Calculated properties

Calculations on anti-CdI2-type Ta$_2$C with r2SCAN yield a crystallographic density D$_x$ of 14.99 g/cm3, an atomization energy per atom of 8.54 eV per atom and an electronic DOS g(E$_F$) of 0.21 per eV per atom. In the lab, it shows a density of 15 g/cm³. In the lab, Ta2C (hexagonal) shows a cohesive energy of 8.58 eV per atom (atomization energy from thermochemical data at 298 K).
Calculations on InCr(BO$_3$)$_2$ (space group R$\bar{3}$) with r²SCAN+U yield a crystallographic density D$_x$ of 4.94 g/cm3 and an energy above the lowest-energy combination of other phases of -1 meV atom⁻¹.
With r²SCAN+rVV10, we obtain for 93.6SiO$_2$–6.4La$_2$O$_3$ glass (mol%) (remark: a learned potential made the glass) a dens. of 2.807 g/cm3, an E-modulus of 66.198 GPa, an average cation CN of 4.216, an average bond length d$_{avg}$ of 1.760 Å and a per-atom formation energy of -3.064 eV per atom.
With r²SCAN+rVV10, we obtain for ZrPd$_2$ (space group I4/mmm) a crystallographic density D$_x$ of 9.92 g/cm3, an energy above the lowest-energy combination of other phases of 16 meV atom⁻¹, an atomization energy per atom of 5.74 eV per atom and an electronic DOS g(E$_F$) of 0.57 per eV per atom.
Calculations on CoNi (space group Pmma) with r2SCAN yield a crystallographic density D$_x$ of 9.19 g/cm3.
With r²SCAN+rVV10, we obtain for beta-NaVO$_3$ a crystallographic density D$_x$ of 3.05 g/cm3, an energy above the lowest-energy combination of other phases of 8 meV atom⁻¹ and an atomization energy per atom of 5.43 eV per atom. Experiment gives it a density of 2.92 g/cm³ (β, metamunirite, calculated from unit cell, X-ray).
Calculations on Sr3ZnON2 (space group P4/mmm) with r2SCAN yield a crystallographic density D$_x$ of 4.80 g/cm3, an energy above the lowest-energy combination of other phases of 10 meV atom⁻¹ and an atomization energy per atom of 4.10 eV per atom.
Calculations on Y$_2$Co$_2$Zn (space group Immm) with PBEsol yield a crystallographic density D$_x$ of 6.85 g/cm3, an energy above the lowest-energy combination of other phases of -15 meV atom⁻¹ and an electronic DOS g(E$_F$) of 0.61 per eV per atom.